formula, space group, method, remark, result
NbSiAs, "P4/nmm, no. 129", r2SCAN with spin–orbit coupling, "The undoped crystal's own electrons and holes change the coefficient by 10 μV/K or more up to 10²¹ per cm³ at 300 K, up to 10²¹ at 600 K and up to 10²¹ at 900 K, and the second set's often at heavier doping and lower temperature too. Those values, of which some even have their sign reversed, hang on the overlap, and on giving electrons and holes the same relaxation time. r2SCAN can close a real gap. HSE06 gives these bands no gap", "undoped Seebeck coefficient (a, 300 K) 10 μV/K; undoped Seebeck coefficient (a, 600 K) 4 μV/K; undoped Seebeck coefficient (a, 900 K) 0 μV/K; undoped Seebeck coefficient (c, 300 K) -12 μV/K; undoped Seebeck coefficient (c, 600 K) -29 μV/K; undoped Seebeck coefficient (c, 900 K) -37 μV/K"
GaSr3N3, "P63/m, no. 176", r2SCAN with spin–orbit coupling, "The undoped crystal's own electrons and holes change the coefficient by 10 μV/K or more up to 10¹⁹ per cm³ at 900 K, and the second set's often at heavier doping and lower temperature too. Those values, of which some even have their sign reversed, hang on the gap, and on giving electrons and holes the same relaxation time. r2SCAN usually makes a gap too narrow. HSE06 gives these bands a gap of 1.43 eV", undoped Seebeck coefficient (600 K) -571 μV/K; undoped Seebeck coefficient (900 K) -392 μV/K
Ba4Te3Se, Cmmm, r2SCAN with spin–orbit coupling, -, undoped Seebeck coefficient (900 K) -391 μV/K
CuMgAs, "P4/nmm, no. 129", HSE06 with spin–orbit coupling, -, "undoped Seebeck coefficient (a, 300 K) 236 μV/K; undoped Seebeck coefficient (a, 600 K) 158 μV/K; undoped Seebeck coefficient (a, 900 K) 118 μV/K; undoped Seebeck coefficient (c, 300 K) -112 μV/K; undoped Seebeck coefficient (c, 600 K) -57 μV/K; undoped Seebeck coefficient (c, 900 K) -48 μV/K"
TiCu4Te4, "I-42m, no. 121", r2SCAN with spin–orbit coupling, "The undoped crystal's own electrons and holes change the coefficient by 10 μV/K or more up to 10¹⁹ per cm³ at 900 K, and the second set's often at heavier doping and lower temperature too. Those values hang on the gap, and on giving electrons and holes the same relaxation time. r2SCAN usually makes a gap too narrow. HSE06 gives these bands a gap of 1.47 eV", "undoped Seebeck coefficient (a, 600 K) 167 μV/K; undoped Seebeck coefficient (a, 900 K) 183 μV/K; undoped Seebeck coefficient (c, 600 K) -204 μV/K; undoped Seebeck coefficient (c, 900 K) -70 μV/K"
Pd4TiZr2As4, "Pm, no. 6", r2SCAN with spin–orbit coupling, "The undoped crystal's own electrons and holes change the coefficient by 10 μV/K or more up to 10²⁰ per cm³ at 300 K, up to 10²¹ at 600 K and up to 10²¹ at 900 K, and the second set's often at heavier doping and lower temperature too. Those values, of which some even have their sign reversed, hang on the overlap, and on giving electrons and holes the same relaxation time. r2SCAN can close a real gap. HSE06 gives these bands no gap", undoped Seebeck coefficient (300 K) -3 μV/K; undoped Seebeck coefficient (600 K) 1 μV/K; undoped Seebeck coefficient (900 K) 6 μV/K
CdKSb, "P4/nmm, no. 129", r2SCAN with spin–orbit coupling, "The undoped crystal's own electrons and holes change the coefficient by 10 μV/K or more up to 10²⁰ per cm³ at 300 K, up to 10²⁰ at 600 K and up to 10²⁰ at 900 K, and the second set's often at heavier doping and lower temperature too. Those values, of which some even have their sign reversed, hang on the gap, and on giving electrons and holes the same relaxation time. r2SCAN usually makes a gap too narrow. HSE06 gives these bands a gap of 0.14 eV", "undoped Seebeck coefficient (a, 300 K) -38 μV/K; undoped Seebeck coefficient (a, 600 K) -38 μV/K; undoped Seebeck coefficient (a, 900 K) -32 μV/K"
HgCd2S3, Cmc21, HSE06 with spin–orbit coupling, -, undoped Seebeck coefficient (900 K) -656 μV/K
ZnCdTe2, "Cm, no. 8", HSE06 with spin–orbit coupling, -, "undoped Seebeck coefficient (best conducting, 900 K) -666 μV/K; undoped Seebeck coefficient (second, 900 K) -564 μV/K; undoped Seebeck coefficient (third, 900 K) -592 μV/K"
ScCuCaSeS2, "Cmcm, no. 63", r2SCAN with spin–orbit coupling, "The undoped crystal's own electrons and holes change the coefficient by 10 μV/K or more up to 10¹⁸ per cm³ at 900 K, and the second set's often at heavier doping and lower temperature too. Those values hang on the gap, and on giving electrons and holes the same relaxation time. r2SCAN usually makes a gap too narrow. HSE06 gives these bands a gap of 1.64 eV", undoped Seebeck coefficient (600 K) 17 μV/K
Cd8Te7Se, F-43m, HSE06 with spin–orbit coupling, -, undoped Seebeck coefficient (600 K) -616 μV/K; undoped Seebeck coefficient (900 K) -403 μV/K
K2Cu2ThS4, C2/m, HSE06 with spin–orbit coupling, -, "undoped Seebeck coefficient (best conducting, 900 K) 89 μV/K; undoped Seebeck coefficient (second, 900 K) -1158 μV/K; undoped Seebeck coefficient (third, 900 K) 1052 μV/K"
Sb3SeS3, P-1, HSE06 with spin–orbit coupling, -, "undoped Seebeck coefficient (third, 300 K) 22 μV/K; undoped Seebeck coefficient (third, 600 K) 39 μV/K; undoped Seebeck coefficient (third, 900 K) 47 μV/K"
BaMg2Pb2, P4/nmm, HSE06 with spin–orbit coupling, -, undoped Seebeck coefficient (600 K) -38 μV/K; undoped Seebeck coefficient (900 K) -45 μV/K
AgAsS, "Pnma, no. 62", HSE06 with spin–orbit coupling, -, undoped Seebeck coefficient (600 K) -102 μV/K; undoped Seebeck coefficient (900 K) -108 μV/K
CaP7, P21/c, r2SCAN with spin–orbit coupling, "The undoped crystal's own electrons and holes change the coefficient by 10 μV/K or more up to 10¹⁸ per cm³ at 900 K, and the second set's often at heavier doping and lower temperature too. Those values hang on the gap, and on giving electrons and holes the same relaxation time. r2SCAN usually makes a gap too narrow. HSE06 gives these bands a gap of 1.62 eV", undoped Seebeck coefficient (600 K) -238 μV/K; undoped Seebeck coefficient (900 K) -133 μV/K
LaAs2P3, "P21/m, no. 11", r2SCAN with spin–orbit coupling, "The undoped crystal's own electrons and holes change the coefficient by 10 μV/K or more up to 10²⁰ per cm³ at 300 K, up to 10²⁰ at 600 K and up to 10²⁰ at 900 K, and the second set's often at heavier doping and lower temperature too. Those values, of which some even have their sign reversed, hang on the overlap, and on giving electrons and holes the same relaxation time. r2SCAN can close a real gap. HSE06 gives these bands a gap of 0.09 eV", undoped Seebeck coefficient (300 K) 4 μV/K; undoped Seebeck coefficient (600 K) -1 μV/K
Hg3Se2S, "Cc, no. 9", r2SCAN with spin–orbit coupling, "The undoped crystal's own electrons and holes change the coefficient by 10 μV/K or more up to 10¹⁹ per cm³ at 300 K, up to 10²⁰ at 600 K and up to 10²⁰ at 900 K, and the second set's often at heavier doping and lower temperature too. Those values, of which some even have their sign reversed, hang on the gap, and on giving electrons and holes the same relaxation time. r2SCAN can close a real gap. HSE06 gives these bands no gap", "undoped Seebeck coefficient (third, 300 K) -59 μV/K; undoped Seebeck coefficient (third, 600 K) -46 μV/K; undoped Seebeck coefficient (third, 900 K) -37 μV/K"
ScBiS3, "P21/m, no. 11", r2SCAN with spin–orbit coupling, "The undoped crystal's own electrons and holes change the coefficient by 10 μV/K or more up to 10¹⁸ per cm³ at 900 K, and the second set's often at heavier doping and lower temperature too. Those values hang on the gap, and on giving electrons and holes the same relaxation time. r2SCAN usually makes a gap too narrow. HSE06 gives these bands a gap of 1.39 eV", "undoped Seebeck coefficient (best conducting, 600 K) 69 μV/K; undoped Seebeck coefficient (best conducting, 900 K) 4 μV/K; undoped Seebeck coefficient (second, 600 K) -261 μV/K; undoped Seebeck coefficient (second, 900 K) -151 μV/K; undoped Seebeck coefficient (third, 600 K) 962 μV/K; undoped Seebeck coefficient (third, 900 K) 701 μV/K"
Al2SiS, "I-42d, no. 122", HSE06 with spin–orbit coupling, -, "undoped Seebeck coefficient (a, 900 K) -544 μV/K; undoped Seebeck coefficient (c, 900 K) -441 μV/K"
Zn5Te4Se, P3m1, r2SCAN with spin–orbit coupling, "The undoped crystal's own electrons and holes change the coefficient by 10 μV/K or more up to 10¹⁸ per cm³ at 900 K, and the second set's often at heavier doping and lower temperature too. Those values hang on the gap, and on giving electrons and holes the same relaxation time. r2SCAN usually makes a gap too narrow. HSE06 gives these bands a gap of 1.22 eV", undoped Seebeck coefficient (600 K) -247 μV/K; undoped Seebeck coefficient (900 K) -195 μV/K
stannic selenide (SnSe2), "Fd-3m, no. 227", r2SCAN with spin–orbit coupling, "The undoped crystal's own electrons and holes change the coefficient by 10 μV/K or more up to 10¹⁹ per cm³ at 600 K and up to 10²⁰ at 900 K, and the second set's often at heavier doping and lower temperature too. Those values, of which some even have their sign reversed, hang on the gap, and on giving electrons and holes the same relaxation time. r2SCAN usually makes a gap too narrow. HSE06 gives these bands a gap of 0.92 eV", undoped Seebeck coefficient (300 K) -289 μV/K; undoped Seebeck coefficient (600 K) -206 μV/K; undoped Seebeck coefficient (900 K) -169 μV/K
Ba5TeSe4, "Immm, no. 71", r2SCAN with spin–orbit coupling, -, "undoped Seebeck coefficient (a, 900 K) -656 μV/K; undoped Seebeck coefficient (b, 900 K) -306 μV/K; undoped Seebeck coefficient (c, 900 K) -975 μV/K"
Hf2TiPd4As4, Pm, HSE06 with spin–orbit coupling, -, undoped Seebeck coefficient (300 K) 2 μV/K; undoped Seebeck coefficient (600 K) 9 μV/K; undoped Seebeck coefficient (900 K) 14 μV/K